DFT results

Compound, Space group, Theory, Convex hull distance ΔE_hull [meV per atom], Theoretical density [g/cm^3], Formation energy with SOC [eV atom⁻¹]
ordered Sr0.5Ca0.5At2, "P2/m, monoclinic", r2SCAN+rVV10, 4, 5.88, -1.473